Fe4MnNb (P6_3mc); DFT (PBEsol) (remark: another spin order may be lower); total spin moment 7.71 μB/formula unit
Ir2TeI4 (Cm); r2SCAN+D3; total spin moment 0.00 μB/formula unit
BiMgBaAs (I4/mmm); r2SCAN+rVV10; total spin moment 0.00 μB/formula unit
W2LuRbO8 (P-3m1); r2SCAN meta-GGA; total spin moment 0.00 μB/formula unit
BiMgCs (Pnma); r2SCAN+rVV10; total spin moment 0.00 μB/formula unit
GdGaO3 (Pnma); PBE0; total spin moment 0.00 μB/formula unit
KLi3Ni4F12 (Im-3); r2SCAN+U; total spin moment 0.00 μB/formula unit
NiPtF6 (R-3); DFT-LDA; total spin moment 2.0 μB/formula unit
ZrU3P2N4 (P-3m1); r2SCAN meta-GGA; total spin moment 0.00 μB/formula unit
TlZn5Ba5 (P-6m2); r2SCAN meta-GGA; total spin moment 0.00 μB/formula unit
Cu2Pt2O3 (I41/amd); r2SCAN+U; total spin moment 0.00 μB/formula unit
ScMnRuSi2 (I-4m2); r2SCAN+rVV10; total spin moment 2.84 μB/formula unit
Tl2Hf(BO3)2 (R-3m); r2SCAN meta-GGA; total spin moment 0.00 μB/formula unit
Ba3NTe (Cmcm); DFT (PBEsol); total spin moment 0.00 μB/formula unit
KAsP2O8 (C2/m); r2SCAN meta-GGA; total spin moment 0.00 μB/formula unit
BaAsCl (Pnma); DFT (PBE); total spin moment 0.00 μB/formula unit
CrAsO4 (P-421m); r2SCAN+U; total spin moment 0.00 μB/formula unit
Fe3RhAs8 (P2/m); r2SCAN meta-GGA; total spin moment 0.4 μB/formula unit
YSrGe (I4/mmm); r2SCAN meta-GGA; total spin moment 0.00 μB/formula unit
Mn2LiNa3O6 (P-31m); PBE+U (remark: another spin order may be lower); total spin moment 6.0 μB/formula unit
CaZnVO4 (Imma); SOGGA (remark: another spin order may be lower); total spin moment 1.00 μB/formula unit
Mg3SeO6 (R3); r2SCAN meta-GGA; total spin moment 0.00 μB/formula unit
NbFeCaPbO6 (F-43m); r2SCAN meta-GGA (remark: another spin order may be lower); total spin moment 1.85 μB/formula unit
lithium hexafluorostannate (P4_2/mnm); r2SCAN+U+rVV10; total spin moment 0.00 μB/formula unit
Cr4Mn3CeO12 (Im-3); r2SCAN+U; total spin moment 23.0 μB/formula unit
Sr4As2O (I4/mmm); r2SCAN meta-GGA; total spin moment 0.00 μB/formula unit
PtCo2Fe (I-4m2); r2SCAN meta-GGA; total spin moment 7.11 μB/formula unit
Ni4GeSi3 (P21/m); r2SCAN meta-GGA; total spin moment 0.00 μB/formula unit
stannite CZSiS; r2SCAN meta-GGA; total spin moment 0.00 μB/formula unit
CdCu2SiTe3S (Cm); r2SCAN+rVV10; total spin moment 0.00 μB/formula unit
Rh2ScLi (Fm-3m); DFT (PBE); total spin moment 0.00 μB/formula unit
Pt3AuHgIn (C2/m); r2SCAN meta-GGA; total spin moment 0.00 μB/formula unit